crystal & space group & method & result \\
\hline
AgCmTe₂ & P4̄2₁m, No. 113 & r2SCAN+rVV10 & net magnetisation 0.00 μB per formula unit \\
Th₂CmO₆ & P3̄m1, No. 164 & r2SCAN & net magnetisation 6 μB per formula unit; magnetisation μ0M 0.55 T; electron spin polarisation at εF 100 % \\
K3Cm(PO4)2 & P21/m & r2SCAN & net magnetisation 0.00 μB per formula unit \\